We ran LAK on Au2 Hf1 Zr1 in P4mm and found that its formation energy from the elements is -0.54 eV per atom.

We ran r2SCAN meta-GGA on O8 Pt3 Te1 in P6₃mc and found that its number of electrons in occupied 2p states per O atom is 4.7 and its oxygen 2p band centre (filled states only, valence band top at zero) is -5.08 eV.

We ran r²SCAN+rVV10 on glassy Ge₁₆Te₂₂Se₆₂ (at.%) (remark: a learned potential made the glass; this method failed its lab check; its conductivities tend to be low) and found that its k_AF (T = 100 K) is 0.121 W/m·K, its k_AF (T = 150 K) is 0.126 W/m·K, its k_AF (T = 200 K) is 0.129 W/m·K, its k_AF (T = 250 K) is 0.130 W/m·K, its k_AF (T = 400 K) is 0.131 W/m·K and its k_AF (T = 500 K) is 0.132 W/m·K.

We ran r2SCAN meta-GGA on SrSbO2Cl in Cmcm (at 600 K) and found that its upper cut-off frequency enclosing 50% of the integrated spectral thermal conductivity κ(ω) for 100 nm grains is 75 1/cm and its upper cut-off frequency enclosing 90% of the integrated spectral thermal conductivity κ(ω) for 100 nm grains is 406 1/cm.

When FrRb2PtO2 in Pnnm is calculated with r²SCAN+rVV10, the formation energy from the elements is -1.06 eV per atom.

We ran r²SCAN+rVV10 with HSE06 band edges on cubic Sc₂O₃(110) on top of cubic SrTe(100), fit 2 and found that its barrier height for holes going from Sc₂O₃ to SrTe is -2.76 eV and its barrier height for electrons going from SrTe to Sc₂O₃ is 0.725 eV.

We ran r2SCAN meta-GGA on Mg3Zn2Ga2 in Immm and found that its Ga NQCC (absolute value) is 36.8 MHz and its highest nuclear quadrupole resonance frequency of gallium is 18.6 MHz.

When TlBaYBr6 in P-31c is calculated with r²SCAN+rVV10, the average atomic basin volume of thallium from Bader analysis is 33.7 Å³, the average atomic basin volume of barium from Bader analysis is 29.0 Å³, the average atomic basin volume of yttrium from Bader analysis is 14.7 Å³ and the average atomic basin volume of bromine from Bader analysis is 43.4 Å³.